Computed values

Task: estimate the PBEsol, with HSE06's band energies result for Be3 Cd1 Te4 (P-4m2) (carriers: holes).
Answer: acoustic-phonon share of the inverse hole mobility 1/μh (nearest 5%) 5 % and HSE06 valence-band density-of-states mass 0.35 m₀

Q: What does PBEsol, with HSE06's band energies give for As3 Mg2 P1 Sn2 (C2)?
A: The acoustic-phonon share of the inverse hole mobility 1/μh (nearest 5%) is 10 %, the hole momentum relaxation time is 64 fs, the hole mobility along the highest-mobility axis (full matrix elements) is 350 cm²/Vs, the magnitude of the thermoelectric power α for hole doping of 10¹⁸ cm⁻³ within that model is 380 μV K⁻¹, the HSE06 valence-band density-of-states mass is 0.51 m₀ and the p-type weighted mobility μp(md*/m0)^(3/2) is 77 cm²/Vs.